Calculated properties

When CaInAlS4 (space group Cmcm) is calculated with r2SCAN, the elastic stiffness C11 is 95.6 GPa, the elastic stiffness C12 is 23.1 GPa, the elastic stiffness C13 is 23.9 GPa, the elastic stiffness C22 is 119 GPa, the elastic stiffness C23 is 44.3 GPa and the elastic stiffness C33 is 119 GPa.

When Cd2HgZnS4 (space group R3m) (+3% uniaxial strain along [1-100]) is calculated with PET-OMat-S (machine-learned potential), the energy relative to the unstrained structure is 3.551 meV per atom and the longitudinal stress in uniaxial tension (+) or compression (−) is 1.548 GPa.

When AgNiFeF<sub>6</sub> (space group P-31c, no. 163) is calculated with r²SCAN+U, the average spin moment per Ni atom including induced moments is 2 Bohr magnetons and the average spin moment per Fe atom including induced moments is 5 Bohr magnetons.

When LiSrVF6 (space group P-31c) is calculated with r2SCAN (remark: the magnetic order is undecided), the largest atom-resolved magnetic moment is 1.53 Bohr magnetons, the saturation magnetisation μ_0M_s is 0.19 T and the min(E<sub>non</sub>-FM) − E<sub>FM</sub> is 0.0 meV per magnetic atom.

We ran PBEsol on the (010) surface plane of Ga<sub>3</sub>NAsSb (space group Cm, no. 8) (3.8 Å thick layer) and found that its calculated E<sub>gap</sub> is 1.61 eV.

When a Ca dopant on a Ga site (CaGa) in Ga<sub>2</sub>O<sub>3</sub> glass (⟨…⟩ over sites) is calculated with r2SCAN (remark: the same calculation in HSE06 failed its lab check; a learned potential made the glass), the trap level E<sub>t</sub> − E<sub>v</sub> (0/1−) is 0.36 eV.

We ran PBEsol on a Co dopant on a Nb site (CoNb) in lithium niobite (LiNbO<sub>2</sub>) (space group P6<sub>3</sub>/mmc, no. 194) (1-in-8 replacement) (remark: doubtful: the moment doesn't fit the electron count, so bands are partly filled on this k-mesh) and found that its cell spin magnetic moment is 3.625 Bohr magnetons and its maximum local spin moment is 2.268 Bohr magnetons.

When Bi<sub>2</sub>O<sub>2</sub>Te (112)/Si<sub>2</sub>N<sub>2</sub>O (100) is calculated with r²SCAN+rVV10, the shortest interatomic distance across the interface is 2.15 Å.

When SrCa<sub>2</sub>NSb (space group P4/mmm, no. 123) is calculated with HSE06, the lowest zone-center optical phonon frequency (negative if imaginary) is 77.97 cm-1.

We ran r2SCAN on Sr2Ir3PdSb4 (space group P-4m2) and found that its color coordinate L* is 71, its colour parameter a* is 4, its CIELAB b* is 6 and its C* (CIELAB color) is 7.

When Mg<sub>2</sub>CoSn (space group P6<sub>3</sub>/mmc, no. 194) (+2% uniaxial deformation along [11-20]) is calculated with r²SCAN+rVV10, the density of states within about 0.2 eV of the Fermi energy is 0.573 states/eV per atom, the energy relative to the unstrained structure is 3.107 meV per atom and the longitudinal stress in uniaxial tension (+) or compression (−) is 2.563 GPa.

When a S–Si defect pair (SAs–SiIn) in CuAu-I ordered In<sub>0.5</sub>Ga<sub>0.5</sub>As (long-range-ordered alloy) is calculated with HSE06, the total spin moment for q = +2 is 0 Bohr magnetons.

We ran r2SCAN on copper vanadium selenide (Cu<sub>3</sub>VSe<sub>4</sub>) (space group P-43m, no. 215) (remark: signs depend on the cell's orientation) and found that its piezoelectric stress coefficient e<sub>14</sub> is -0.13 C m⁻².

When La<sub>4</sub>CoInBi (space group Cmcm, no. 63) is calculated with r2SCAN, the volume-normalized absorption cross section of a small nanosphere in water (400–700 nm) is 17 μm²/μm³ and the volume-normalized absorption cross section of a small nanosphere in water (700–1350 nm) is 7.0 μm²/μm³.

We ran r2SCAN on ScNb<sub>2</sub>Pd<sub>9</sub> (space group P4/mmm, no. 123) and found that its ΔE<sub>f</sub> is -0.54 eV/atom.

When Ba<sub>4</sub>SrZn (space group P4/mmm, no. 123) is calculated with r2SCAN, the minimum Ba–Zn interatomic distance is 3.53 Å, the smallest barium–barium separation d<sub>min</sub> is 3.80 Å and the smallest strontium–strontium separation d<sub>min</sub> is 4.22 Å.